compound  symmetry  case  functional  remark  result
SnSbBS4  P21  holes  r²SCAN+SOC  -  highest power factor over relaxation time (300 K) 7.6 ×10¹⁰ W/(m K² s); highest power factor over relaxation time (600 K) 15 ×10¹⁰ W/(m K² s); highest power factor over relaxation time (900 K) 21 ×10¹⁰ W/(m K² s)
LaYO2  No. 166  mobile holes (h⁺)  r²SCAN+SOC  The undoped crystal's own electrons and holes change the coefficient by 10 μV/K or more up to 10²⁰ per cm³ at 300 K, up to 10²¹ at 600 K and up to 10²¹ at 900 K, and the second set's often at heavier doping and lower temperature too. Those values, of which some even have their sign reversed, hang on the overlap, and on giving electrons and holes the same relaxation time. r2SCAN can close a real gap. HSE06 gives these bands no gap  Seebeck coefficient at 900 K (doping 1e+18 per cm³) -16 μV/K; Seebeck coefficient at 900 K (doping 1e+19 per cm³) -15 μV/K; Seebeck coefficient at 900 K (doping 1e+20 per cm³) -8 μV/K; Seebeck coefficient at 900 K (doping 1e+21 per cm³) 42 μV/K